PmO(OH) (space group P21/m) was studied in DFT (r2SCAN) (remark: 4f levels left out), where its convex hull distance ΔE_hull equals 0.0 meV atom⁻¹ and its calculated density equals 6.01 g/cm^3. BBaF₆Rb (space group P1, #1) was studied in DFT (r2SCAN), where its convex hull distance ΔE_hull equals 66 meV atom⁻¹, its atomization energy per atom equals 5.08 eV atom⁻¹ and its calculated density equals 3.97 g/cm^3. Within r²SCAN+rVV10, AgCl₆Ra₂ (space group P2₁/c, #14) is found to have a convex hull distance ΔE_hull of 7 meV atom⁻¹, an atomization energy per atom of 3.76 eV atom⁻¹, a calculated density of 4.80 g/cm^3 and a ΔH_f (incl. SOC) of -2.163 eV atom⁻¹. Within r²SCAN+rVV10, RbSb2S4 (space group P-1) is found to have a convex hull distance ΔE_hull of 0.0 meV atom⁻¹, an atomization energy per atom of 3.31 eV atom⁻¹, a calculated density of 4.03 g/cm^3 and a ΔH_f (incl. SOC) of -0.624 eV atom⁻¹. AlRbSe₄Th (space group P2₁/m, #11) was studied in r²SCAN+rVV10, where its convex hull distance ΔE_hull equals 32 meV atom⁻¹, its atomization energy per atom equals 4.72 eV atom⁻¹, its calculated density equals 5.29 g/cm^3 and its ΔH_f (incl. SOC) equals -1.614 eV atom⁻¹. Within r²SCAN+rVV10, As₂BaNa₃ (space group Immm, #71) is found to have a convex hull distance ΔE_hull of 31 meV atom⁻¹, an atomization energy per atom of 2.74 eV atom⁻¹ and a calculated density of 3.66 g/cm^3. Within r²SCAN+rVV10, double perovskite cesium silver indium bromide is found to have a convex hull distance ΔE_hull of 0.0 meV atom⁻¹, an atomization energy per atom of 3.00 eV atom⁻¹ and a calculated density of 4.88 g/cm^3. Within r²SCAN+rVV10, C₁₈H₁₂BrN₅O (space group P-1, #2) is found to have a convex hull distance ΔE_hull of 323 meV atom⁻¹, an atomization energy per atom of 5.23 eV atom⁻¹ and a calculated density of 1.70 g/cm^3. 2H delafossite silver aluminum oxide was studied in DFT (r2SCAN), where its convex hull distance ΔE_hull equals 0.0 meV atom⁻¹, its atomization energy per atom equals 5.22 eV atom⁻¹ and its calculated density equals 6.29 g/cm^3. Within r²SCAN+U, lithium cobalt arsenate (LiCoAsO₄) (space group P2₁/m, #11) is found to have a convex hull distance ΔE_hull of 0.0 meV atom⁻¹ and a calculated density of 4.57 g/cm^3. Within DFT (r2SCAN), Mg2AuInS4 (space group I-42m) is found to have a convex hull distance ΔE_hull of 90 meV atom⁻¹, an atomization energy per atom of 3.65 eV atom⁻¹, a calculated density of 4.34 g/cm^3 and a ΔH_f (incl. SOC) of -1.012 eV atom⁻¹. Within DFT (r2SCAN), DyNa₄Pu₃S₈ (space group R-3m, #166) (remark: 4f levels left out) is found to have a convex hull distance ΔE_hull of 0.0 meV atom⁻¹, a calculated density of 5.49 g/cm^3 and a non-4f contribution to the total magnetic moment of 15.00 μB per formula unit. Within r²SCAN+rVV10, BrI₄U (space group P-1, #2) is found to have a convex hull distance ΔE_hull of 11 meV atom⁻¹, an atomization energy per atom of 3.21 eV atom⁻¹, a calculated density of 5.44 g/cm^3 and a ΔH_f (incl. SOC) of -1.014 eV atom⁻¹. HfIr₂Sb₂Ti (space group Pm, #6) was studied in DFT (r2SCAN), where its convex hull distance ΔE_hull equals 8 meV atom⁻¹, its atomization energy per atom equals 6.05 eV atom⁻¹, its calculated density equals 11.79 g/cm^3 and its ΔH_f (incl. SOC) equals -0.974 eV atom⁻¹. AgF₁₂In₃K₂ (space group R-3m, #166) was studied in DFT (r2SCAN), where its convex hull distance ΔE_hull equals 63 meV atom⁻¹, its atomization energy per atom equals 3.90 eV atom⁻¹ and its calculated density equals 4.03 g/cm^3. Within r²SCAN+rVV10, BiBr₆Li₃ (space group C2, #5) is found to have a convex hull distance ΔE_hull of 5 meV atom⁻¹, an atomization energy per atom of 2.99 eV atom⁻¹, a calculated density of 4.50 g/cm^3 and a ΔH_f (incl. SOC) of -1.322 eV atom⁻¹.